First-principles data

| Compound | Functional | Result |
|---|---|---|
| ZnGeO3 ilmenite | the Bethe-Salpeter equation for an X-ray absorption spectrum (on r2SCAN's bands) | σ_abs at the first O K-edge XAS peak (BSE) 2.19 Mb |
| beta-NaTiP2O7 | r2SCAN+U | elastic constant C46 -15.3 GPa |